1. YZrB4 (Immm): r²SCAN second-order elastic constant C44 210 GPa, second-order elastic constant C55 210 GPa, second-order elastic constant C66 215 GPa
2. Mg14GaSb (Amm2, no. 38): r²SCAN second-order elastic constant C11 76.8 GPa, second-order elastic constant C12 23.5 GPa, second-order elastic constant C13 27.0 GPa, second-order elastic constant C22 74.0 GPa, second-order elastic constant C23 27.9 GPa, second-order elastic constant C33 70.5 GPa
3. La8As3PSe4 (R-3m): r2SCAN+rVV10 second-order elastic constant C11 129 GPa, second-order elastic constant C12 39.5 GPa, second-order elastic constant C13 56.0 GPa, second-order elastic constant C33 107 GPa, second-order elastic constant C44 60.5 GPa, second-order elastic constant C14 -23.7 GPa
4. calcium magnesium disilicate (CaMgSi2O6) (C2/c, no. 15): r²SCAN second-order elastic constant C46 0.4 GPa
5. Pd4AuGaP (P4/mmm): r²SCAN second-order elastic constant C11 224 GPa, second-order elastic constant C12 170 GPa, second-order elastic constant C13 127 GPa, second-order elastic constant C33 239 GPa, second-order elastic constant C44 40.7 GPa, second-order elastic constant C66 76.0 GPa
6. CoRuTe4 (P21/c, no. 14): r²SCAN second-order elastic constant C44 57.8 GPa, second-order elastic constant C55 51.8 GPa, second-order elastic constant C66 50.0 GPa, second-order elastic constant C15 -11.1 GPa, second-order elastic constant C25 -9.6 GPa, second-order elastic constant C35 16.2 GPa
7. ZrCo3Si2 (P6/mmm, no. 191): r²SCAN second-order elastic constant C11 403 GPa, second-order elastic constant C12 93.3 GPa, second-order elastic constant C13 132 GPa, second-order elastic constant C33 468 GPa, second-order elastic constant C44 131 GPa
8. BaMnF5 (P212121): r2SCAN+U second-order elastic constant C11 49.6 GPa, second-order elastic constant C12 38.3 GPa, second-order elastic constant C13 28.5 GPa, second-order elastic constant C22 71.7 GPa, second-order elastic constant C23 41.0 GPa, second-order elastic constant C33 116 GPa